First-principles data

| compound | space group | functional | result |
|---|---|---|---|
| trigonal Rb2SnF6 (rubidium hexafluorostannate) | P-3m1, No. 164 | PBE | conventional cell volume 164.0 Å³; number of formula units Z 1 |
| orthorhombic Mg2Hf3Zn2 | Cmmm, No. 65 | r²SCAN | unit cell volume (Z = 2) 282.7 Å³; volume per atom 20.19 Å³ |
| rhombohedral MoSbO5 | R-3m, No. 166 | r2SCAN+rVV10 | volume of the conventional unit cell (hexagonal axes, Z = 6) 628.3 Å³ |
| orthorhombic Co2SiGe | Pmc21, No. 26 | PBE | cell volume (8 atoms) 99.51 Å³ |